At the r2SCAN meta-GGA level, rhombohedral ordered InSe0.5S0.5 [#166] shows a unit cell volume (hexagonal axes, 12 atoms) of 285.0 Å³.
According to r2SCAN meta-GGA, Cu2WO6 [P-1] has a unit cell volume of 1878 Å³ and a number of formula units Z of 16.
At the r2SCAN+rVV10 level, MgGe2Se5 [C2] shows a volume of the unit cell of 3954 Å³ and a number of atoms in the cell of 160.
At the r2SCAN meta-GGA level, rock salt MgSe [#225] shows a volume of the unit cell (Z = 4) of 163.8 Å³ and a volume per atom of 20.48 Å³.
At the HSE06 hybrid DFT level, Zr4InGaC2 [R-3m] shows a volume of the conventional unit cell (hexagonal axes, 24 atoms) of 419.9 Å³.
At the MS1 level, NiSi [P4/nmm] shows a cell volume V (Z = 2) of 45.13 Å³ and a volume per atom of 11.28 Å³.
At the r2SCAN+rVV10 level, Xe [Im-3m] shows a conventional cell volume of 117.6 Å³ and a number of atoms in the cell of 2.
According to PET-MAD-S 1.6+D3(BJ) (machine-learned potential), trigonal ZnS [#156] has a volume of the conventional unit cell (20 atoms) of 385.4 Å³.
At the rev-vdW-DF2 level, tetragonal HgZr2ScN [#123] shows a unit cell volume (5 atoms) of 88.28 Å³ and a volume per atom of 17.66 Å³.
According to GGA-PBEsol, trigonal Ca2BaF6 [#164] has a unit cell volume of 277.5 Å³ and a number of atoms in the cell of 18.
According to r2SCAN+D3(BJ), monoclinic ReMoTa2S8 [#8] has a conventional cell volume (24 atoms) of 441.4 Å³.
At the EAM (force field) level, monoclinic Pt4Co2Cu2Fe [#8] shows a unit cell volume of 226.7 Å³ and a number of atoms in the cell of 18.